Computed values

r²SCAN gives Ac6PuO12 (space group R-3) a unit cell volume (hexagonal axes) of 1039 Å³, a number of formula units Z of 3 and a volume per atom of 18.23 Å³. MACE-MPA-0 (machine-learned potential) predicts that GeCr2VSe2S4 (space group P1) has a unit cell volume (Z = 1) of 189.2 Å³. GGA-PBEsol predicts that In3P2Sb (space group C222) has a unit cell volume of 677.8 Å³, a number of formula units Z of 4 and a volume per atom of 28.24 Å³. RPBE predicts that yttrium orthotantalate (YTaO4) (space group P-4m2) has a unit cell volume of 71.74 Å³ and a number of atoms in the cell of 6. PET-OMat-S (machine-learned potential) gives RuPdNiSi6 (space group P3m1) a unit cell volume (Z = 1) of 134.2 Å³. r2SCAN+rVV10 gives MgCdGe2P4 (space group I-4) a unit cell volume of 352.5 Å³ and a number of formula units Z of 2. PBE0 predicts that MoPt2-type VPt2 (space group Immm) has a unit cell volume of 88.02 Å³, a number of atoms in the cell of 6 and a volume per atom of 14.67 Å³. vdW-DF-cx predicts that LuSe2 (space group P21/c) has a unit cell volume (Z = 4) of 258.5 Å³ and a volume per atom of 21.54 Å³. LDA predicts that Mn2Rh3Ni3 (space group P-4m2) has a unit cell volume of 92.64 Å³ and a number of atoms in the cell of 8. r²SCAN predicts that TiV2H4 (space group I41/a) has a unit cell volume of 209.3 Å³ and a number of formula units Z of 4. r2SCAN+SOC predicts that Tl2SnZn2Te4 (space group C2/m) has a unit cell volume (Z = 2) of 576.3 Å³. PET-OMat-S (machine-learned potential) gives InGa3AsSb3 (space group Amm2) a unit cell volume (16 atoms) of 478.6 Å³. r²SCAN predicts that Sc2GeP (space group Cmcm) has a unit cell volume (Z = 4) of 304.8 Å³ and a volume per atom of 19.05 Å³. GGA-PBEsol predicts that CoPdAs (space group F-43m) has a unit cell volume of 174.0 Å³ and a number of atoms in the cell of 12. LDA gives rock-salt ZnTe (space group Fm-3m) a unit cell volume (8 atoms) of 176.7 Å³. GGA-PBEsol predicts that V6AlFeN2 (space group Amm2) has a unit cell volume (Z = 2) of 224.6 Å³. GGA-PBEsol predicts that Ru3Rh (space group P-6m2) has a unit cell volume of 53.16 Å³, a number of atoms in the cell of 4 and a volume per atom of 13.29 Å³. HSE gives Zr4Ag (space group I4/mmm) a unit cell volume (Z = 2) of 220.4 Å³ and a volume per atom of 22.04 Å³. r2SCAN+rVV10 gives dibarium nitride (Ba2N) (space group P63mc) a unit cell volume of 208.4 Å³ and a number of formula units Z of 2. PBE+D3(BJ) gives WSeTe (space group Pnma) a unit cell volume of 268.5 Å³, a number of atoms in the cell of 12 and a volume per atom of 22.38 Å³. MACE-MPA-0 (machine-learned potential) gives IrPdNi4Ge4Si2 (space group I4mm) a unit cell volume (24 atoms) of 335.8 Å³. r²SCAN predicts that TaMo2SnN (space group P4/nmm) has a unit cell volume of 155.5 Å³, a number of formula units Z of 2 and a volume per atom of 15.55 Å³. r²SCAN predicts that Cs2KZrOH5 (space group I4mm) has a unit cell volume of 414.0 Å³, a number of formula units Z of 2 and a volume per atom of 20.70 Å³. GGA-PBEsol predicts that CaLaGa4 (space group F-43m) has a unit cell volume (24 atoms) of 491.1 Å³.